According to r²SCAN+U, TiNb2O5 (space group P1) has a formation energy per atom of -2.90 eV atom⁻¹.